Simulation summary

[r²SCAN+SOC] TaWMo3 (I4mm, #107), Zr replacing W, 1/5 substitution: density of states within about 0.4 eV of the Fermi energy = 0.437 states/eV per atom
[vdW-DF-cx] Pt2FePd5 (I4/mmm, #139): density of states within about 0.4 eV of the Fermi energy = 1.272 states/eV per atom, spin polarization near the Fermi level = -23.56 %, maximum atom-resolved spin moment = 3.298 Bohr magnetons
[HSE06 hybrid DFT] La8Ir3PdAu4 (R-3m), neutral Ir vacancy, 32-atom cell: density of states within about 0.4 eV of the Fermi energy = 0.557 states/eV per atom
[r2SCAN meta-GGA] HfMo4Se9Te (P3m1, #156): density of states within about 0.4 eV of the Fermi energy = 0.568 states/eV per atom
[optB86b-vdW] D0c Pt3Al: density of states within about 0.4 eV of the Fermi energy = 0.519 states/eV per atom
[r2SCAN meta-GGA] Ti2Pd9Ge (P4/mmm): density of states within about 0.4 eV of the Fermi energy = 0.313 states/eV per atom
[DFT (PBEsol)] Ti3Pd5 (P4/mmm, #123), In replacing Ti (next to 10 Pd and 4 Ti), 1/12 substitution: density of states within about 0.4 eV of the Fermi energy = 0.794 states/eV per atom
[r2SCAN meta-GGA] NbCo5Al4 (P4/mmm, #123), Cu replacing Co (site 2 of 3), 1/20 substitution: density of states within about 0.4 eV of the Fermi energy = 0.416 states/eV per atom
[DFT (PBEsol)] K2N2Cl (C2/m, #12): density of states within about 0.4 eV of the Fermi energy = 0.485 states/eV per atom
[DFT (PBEsol)] Ta5VSn2 (P-4m2), Hf substituting for V, 1 in 4: density of states within about 0.4 eV of the Fermi energy = 1.052 states/eV per atom
[DFT (PBEsol)] ZrCu5 (P6/mmm, #191): density of states within about 0.4 eV of the Fermi energy = 0.699 states/eV per atom
[r2SCAN meta-GGA] NiPt5Fe2 (I4/mmm, #139): density of states within about 0.4 eV of the Fermi energy = 0.706 states/eV per atom, spin polarization near the Fermi level = -44.86 %, highest zone-center phonon frequency of the computed cell = 227.8 cm⁻¹, maximum atom-resolved spin moment = 3.537 Bohr magnetons, energy of mixing ΔE_mix (reference states: Ni3Fe and Pt3Fe, both in space group Pm-3m) = -23.02 meV per atom
[DFT-LDA] Hf3Zr3Ge2N (P31m), 1 + 1 superlattice: density of states within about 0.4 eV of the Fermi energy = 0.825 states/eV per atom
[r2SCAN meta-GGA] Mn2Fe3Pt3 (R3m, #160), under an applied pressure of 9 GPa: density of states within about 0.4 eV of the Fermi energy = 0.586 states/eV per atom, maximum atom-resolved spin moment = 3.681 Bohr magnetons
[r²SCAN+SOC] ordered Hf0.75Zr0.25B (Cm, #8): density of states within about 0.4 eV of the Fermi energy = 0.507 states/eV per atom
[HSE03] FeAu2In (Pmmm, #47), +1.5% uniaxial deformation along [100] (remark: doubtful: it relaxed to a cell whose proportions differ from the given one's by over 8%): density of states within about 0.4 eV of the Fermi energy = 0.342 states/eV per atom, maximum atom-resolved spin moment = 3.514 Bohr magnetons, elastic strain energy = -4.807 meV per atom, applied uniaxial stress (σ > 0 for tension) = -1.017 GPa
[HISS] SrLa3Rh8 (R3m, #160): density of states within about 0.4 eV of the Fermi energy = 0.450 states/eV per atom
[DFT (PBEsol)] LuScGa4S8 (C2/m, #12): density of states within about 0.4 eV of the Fermi energy = 0.304 states/eV per atom, Voigt–Reuss–Hill shear modulus = 24.16 GPa, VRH Young's modulus = 65.34 GPa, VRH Poisson's ratio = 0.352, longitudinal sound velocity vl (polycrystalline) = 4.891 km s⁻¹, vt (polycrystal) = 2.335 km s⁻¹
[PBEsol+SOC] TaNb2WSe8 (Pmm2, #25): density of states within about 0.4 eV of the Fermi energy = 0.577 states/eV per atom
[r²SCAN+D3(BJ)] Ca2Cu3ZnGa4 (P-4m2), neutral Ga-on-Cu antisite (4-fold site), 30-atom cell: density of states within about 0.4 eV of the Fermi energy = 0.363 states/eV per atom
[LAK] MgInGa4S8 (F-43m, #216), -2% uniaxial deformation along [111]: density of states within about 0.4 eV of the Fermi energy = 0.179 states/eV per atom
[optB88-vdW] MoFeIrPb (R3m): density of states within about 0.4 eV of the Fermi energy = 1.024 states/eV per atom, maximum atom-resolved spin moment = 2.705 Bohr magnetons
[DFT (PBEsol)] VRu2Zn (P4/mmm, #123): density of states within about 0.4 eV of the Fermi energy = 0.698 states/eV per atom
[DFT (PBEsol)] NbCrS5 (P21/m, #11): density of states within about 0.4 eV of the Fermi energy = 0.304 states/eV per atom, spin polarization near the Fermi level = 60.44 %, maximum atom-resolved spin moment = 2.950 Bohr magnetons